First-principles data

hexagonal TiS [#187] was studied in r²SCAN (remark: metallic, and in good metals electrons carry most of the heat), where its bulk modulus divided by modulus of rigidity equals 1.40, its longitudinal speed of sound equals 8.08 km/s, its transverse acoustic velocity equals 4.89 km/s, its average elastic wave velocity vm equals 5.40 km/s, its θD equals 654 K and its lower limit of lattice thermal conductivity equals 1.6 W m-1 K-1. Within r²SCAN+rVV10 with HSE06 band edges, Al on In's site in Cu2InAlTe4 [I-4] (in the growth that favours it most) is found to have a defect formation energy at the valence band maximum (q = 0) of 0.02 eV and a defect formation energy at the valence band maximum (q = -2) of 3.88 eV. Br_{S} in orthorhombic CuCsS4 [#19] (crystallographic site 4a located at 0.18, 0.9, 0.1) was studied in r²SCAN+rVV10 with HSE06 band edges, where its no. of unpaired e⁻ (charge +1) equals 0.00, its no. of unpaired e⁻ (charge 0) equals 1 and its no. of unpaired e⁻ (charge -1) equals 0.00. Within r²SCAN, monoclinic InSr2Ge [#11] is found to have a lightness in the CIE L*a*b* color space of 73, a redness (a*) of 1, a b* coordinate in CIELAB colour space of -1 and a metric chroma C*ab of 2. Within r²SCAN, monoclinic Sc4BiTe2Se [#10] is found to have a mean ε2 over 800–2500 nm (interband only, no Drude term) of 16. Within r²SCAN, Al4SiC4 [P63mc] is found to have an αa (300 K) of 3.8 ppm/K, an αb (300 K) of 3.8 ppm/K and an axial thermal expansivity αc at 300 K of 6.6 ppm/K. When Al4SiC4 (P63mc) is measured, the linear thermal expansion coefficient is 6.2 10⁻⁶/K. tetragonal HgLiCsTe2 [#119] was studied in PBEsol (remark: doubtful), where its ε(0) equals 14.1. hexagonal In3Hf5P [#193] was studied in r²SCAN, where its ρλ figure of merit along the worst transport axis equals 39.8 ×10⁻¹⁶ Ω m². Within r²SCAN+D3(BJ), monoclinic SiSSe [#6] is found to have an average volume per atom of 22.9 A^3/atom. antifluorite SnCa2 ([001] axis strained uniaxially by -1%) was studied in PBEsol, where its total energy per atom referenced to zero strain equals 0.697 meV atom⁻¹ and its uniaxial stress (tension positive) equals -0.609 GPa. orthorhombic In2Sr3GeSi [#44] was studied in r²SCAN, where its volume-normalized absorption cross section of a small nanosphere in water (400–700 nm) equals 12 μm²/μm³ and its volume-normalized absorption cross section of a small nanosphere in water (700–1350 nm) equals 5.2 μm²/μm³. Within HSE06, S on P's site in zinc-blende GaP [F-43m] (remark: shallow levels aren't counted) is found to have a q (only stable state) of 1 e. tetragonal GaGeMoO6 [#102] was studied in r²SCAN+U (remark: without LO-TO splitting), where its highest phonon wavenumber at q = 0 (without LO–TO splitting) equals 834 cm⁻¹. Within r²SCAN+rVV10, tetragonal MgCaSb [#139] is found to have an average volume per atom of 26.4 A^3/atom. K3NbO2S2 [Fmm2] was studied in r²SCAN, where its average volume per atom equals 27.0 A^3/atom. monoclinic FeTaTi4 [#12] was studied in r²SCAN, where its N(EF) with SOC equals 0.91 per eV per atom and its cohesive energy with SOC equals 5.13 eV per atom. tetragonal Al7AgLa2 [#99] was studied in HISS, where its calculated band gap equals 0.00 eV. Within r²SCAN, the (010) surface of SbO(AsO4) [P212121] (ending in O over OAs, half a plane of O, O, Sb, O and O) is found to have a surface energy per unit area of 1.20 J/m^2. orthorhombic Pt5Pd2V [#55] was studied in r²SCAN, where its partial DOS of V 3d states at EF per eV and V atom equals 1.19, its partial DOS of Pd 4d states at EF per eV and Pd atom equals 0.86 and its partial DOS of Pt 5d states at EF per eV and Pt atom equals 0.85. Within r²SCAN+rVV10, RbAgSeCl6 [P312] is found to have an energy above the convex hull of 84 meV atom⁻¹, a cohesion energy of 2.53 eV per atom and a D_calc of 2.95 g/cm³. Within r²SCAN, orthorhombic Ir3TiZr2 [#74] is found to have a zirconium 4d occupation number per atom of 3.1, a Zr 4d-band center vs. EF (occupied states) of -2.86 eV, a titanium 3d occupation number per atom of 2.8, a Ti 3d-band center vs. EF (occupied states) of -2.97 eV, an iridium 5d occupation number per atom of 7.9 and an Ir 5d-band center vs. EF (occupied states) of -3.35 eV. orthorhombic SrTeSe2 [#31] was studied in r²SCAN and r²SCAN+rVV10 (remark: signs depend on the cell's orientation), where its r33 Pockels coefficient equals -35.3 pm/V, its r13 Pockels coefficient equals -29.9 pm/V, its r51 Pockels coefficient equals -21.6 pm/V, its r23 Pockels coefficient equals 9.03 pm/V and its r42 Pockels coefficient equals -1.64 pm/V. tetragonal Be2Pt3Na [#123] was studied in r²SCAN, where its modulus of elasticity in shear equals 59 GPa and its elastic modulus equals 156 GPa. amorphous aluminum boron zirconium calcium oxide (Al0.61B0.16Zr0.14Ca0.09O1.525) was studied in r²SCAN with HSE06's shift (remark: a learned potential made the glass), where its calculated Tauc bandgap Eg equals 5.714 eV and its RI at 633 nm equals 1.739. Within r²SCAN+rVV10 with HSE06 band edges, Gd on Ga's site in GaAlSb2 [P-4m2] (in the growth that favours it most) is found to have a defect formation enthalpy with the Fermi energy at midgap of 2.23 eV. rhombohedral IrF3 [#167] was studied in r²SCAN, where its modulus of elasticity in shear equals 29.7 GPa, its elastic modulus equals 77.6 GPa, its transverse contraction ratio equals 0.31, its D_calc equals 8.56 g/cm³, its bulk modulus equals 67.0 GPa and its elastic anisotropy index Aᵁ equals 3.6. Within r²SCAN+rVV10 with HSE06 band edges, N vacancy in C4H6AgN3 [I-42d] (site 8d at 0.02 0.25 0.12) is found to have an ε(+/0) − Ev of 1.06 eV, an Ec − ε(+/0) of 3.21 eV, an ε(0/-) − Ev of 2.82 eV and an Ec − ε(0/-) of 1.45 eV. tetragonal ZnHgS2 [#122] (pressurized to 4.5 GPa) was studied in HSE06, where its minimum optical phonon frequency ω_min at the Γ point (imaginary modes negative) equals 35.69 cm⁻¹. Within r²SCAN, cubic Mg24Dy5 [#217] (remark: 4f moments left out) is found to have a magnetization M of 0.00 Bohr magnetons per atom. Within r²SCAN, the (101) surface of Ni5Zn2Al [I4/mmm] (ending in half a plane of Zn over Ni and Ni and, on the other side, ending in half a plane of Zn over Ni and Al) is found to have an average surface formation energy of 2.27 J/m^2 and an average of the principal surface stresses (mean of both faces, tension positive) of 1.4 N/m. amorphous Si0.27C0.73:H (26 at.% H, density 1.998 g/cm³) was studied in r²SCAN+rVV10 (remark: a learned potential made the glass), where its phonon heat capacity Cv(500 K) in the harmonic approximation equals 1.28 kJ/(kg K) and its phonon heat capacity Cv(600 K) in the harmonic approximation equals 1.41 kJ/(kg K). Within r²SCAN, cubic Ga3Ti [#221] is found to have a reflection dip wavelength λ_dip of 420 nm and a R_min at the reflectivity dip of 46 %.